First-principles data

Q: What does DFT-r2SCAN give for Rh$_3$W [#194]?
A: The stiffness matrix element C$_{11}$ is 512 GPa, the stiffness matrix element C$_{12}$ is 193 GPa, the stiffness matrix element C$_{13}$ is 211 GPa, the stiffness matrix element C$_{33}$ is 565 GPa and the stiffness matrix element C$_{44}$ is 130 GPa.

Q: What does r2SCAN+rVV10 give for C$_4$H$_9$Br$_2$NO$_2$Pb$_2$ [#2]?
A: The stiffness matrix element C$_{44}$ is 9.9 GPa, the stiffness matrix element C$_{55}$ is 5.4 GPa, the stiffness matrix element C$_{66}$ is 5.7 GPa, the stiffness matrix element C$_{14}$ is -0.9 GPa, the stiffness matrix element C$_{15}$ is -4.8 GPa and the stiffness matrix element C$_{16}$ is 1.7 GPa.